Simulation summary

SrRh$_4$Si$_3$ (space group P4/mmm, No. 123), neutral Va$_{Sr}$ center, calculated in a cell of 32 atoms; HISS; DOS near E$_F$ (about ±0.4 eV) 0.264 states/eV per atom
Sc3CoZn (space group Fmmm); r²SCAN; elastic constant C$_{11}$ 169 GPa; elastic constant C$_{12}$ 38.2 GPa; elastic constant C$_{13}$ 39.3 GPa; elastic constant C$_{22}$ 114 GPa; elastic constant C$_{23}$ 55.0 GPa; elastic constant C$_{33}$ 135 GPa
defect chalcopyrite CdIn$_2$Te$_4$ (space group I$\bar{4}$, No. 82); r2SCAN and r2SCAN+rVV10; optical dielectric constant 8.45; lattice contribution to the static dielectric constant 3.01; refraction index 2.91; birefringence 0.008; reflectance in the transparent region below the gap 0.238; electronic polarizability α$_e$ 42.0 Å³ per formula unit
La$_2$NiRh$_2$ (space group Immm, No. 71); r²SCAN; elastic constant C$_{11}$ 160 GPa; elastic constant C$_{12}$ 86.4 GPa; elastic constant C$_{13}$ 75.9 GPa; elastic constant C$_{22}$ 139 GPa; elastic constant C$_{23}$ 64.3 GPa; elastic constant C$_{33}$ 151 GPa
Si; r²SCAN; total (electronic + ionic) dielectric constant 11.5; vs experiment: static permittivity = 12 (intrinsic)
Pb$_2$PdBr$_6$ (space group P2$_1$/c, No. 14); r2SCAN+rVV10; shear modulus μ 11.0 GPa; Young's modulus E 29.1 GPa; ν 0.33; density 6.35 g/cm^3; bulk modulus 27.4 GPa; Ranganathan–Ostoja-Starzewski anisotropy index 1.6
CuMgP$_2$O$_7$ (space group P2$_1$/c, No. 14); r²SCAN; electron DOS effective mass 23 m0; effective conduction band density of states (300 K) 2.8e+21 per cm³; energy offset of the next same-spin conduction band 0.00 eV; effective mass (holes) 33 m0; valence-band density-of-states effective mass 15 m0; effective density of states for holes at T = 300 K 1.4e+21 per cm³
Rb$_2$As$_2$Se$_3$S (space group P1, No. 1); r2SCAN+rVV10; hole effective mass at 11° from the b axis 1.6 m0; hole effective mass at 11 degrees from the direction perpendicular to the bc plane 2.8 m0; hole effective mass at 16° from the normal to the ab plane 14 m0
MnFe (space group Pmma, No. 51); r²SCAN; ε$_2$^inter(0.5 eV) 71; ε$_2$^inter(0.75 eV) 60; ε$_2$^inter(1 eV) 53; ε$_2$^inter(1.25 eV) 34; ε$_2$^inter(1.5 eV) 23; ε$_2$^inter(2 eV) 24
WO2F2 (space group Pmc21); r2SCAN+rVV10; valence-band density-of-states effective mass 3.9 m0; effective density of states for holes at T = 300 K 2e+20 per cm³; E(VB) − E(VB−1) 0.84 eV
Cs$_2$SrZn$_2$S$_4$ (space group C2/m, No. 12); r²SCAN; a-axis lattice constant 15.92 Å; lattice parameter b 4.121 Å; lattice parameter c 8.221 Å; density 4.010 g/cm^3; average nearest-neighbour interatomic distance 2.652 Å; β (conventional cell) 109.9 deg
Sc2Te3 (space group I41md); WC (remark: doubtful: it includes the strain energy of another functional's geometry); formation energy -0.83 eV/atom
LiSc$_2$Hf$_4$Hg$_2$B$_{12}$ (space group P$\bar{3}$m1, No. 164); r²SCAN; formation energy -0.77 eV/atom
CaMgIn$_2$ (space group Fm$\bar{3}$m, No. 225); r²SCAN; mean Ca Bader volume 14.7 Å³; mean Mg Bader volume 8.7 Å³; mean In Bader volume 38.7 Å³
Nb3Ga2 (space group P4/mbm); r²SCAN; u$_{rms}$,∥c(Nb, 298 K) 0.058 Å; root mean square atomic displacement (Nb, ⊥ c, 298 K) 0.062 Å; u$_{rms}$,∥c(Ga, 298 K) 0.066 Å; root mean square atomic displacement (Ga, ⊥ c, 298 K) 0.060 Å
Al2O3 (space group Pbcn), Mn on Al's site, in the growth that favours it most; r2SCAN with HSE06 band edges (remark: further charges may be stable); ΔE$_f$(q = +2) with the Fermi energy at the VBM -1.66 eV; ΔE$_f$(q = +1) with the Fermi energy at the VBM -2.21 eV; ΔE$_f$(q = -1) with the Fermi energy at the VBM 4.91 eV; ΔE$_f$(q = -2) with the Fermi energy at the VBM 13.37 eV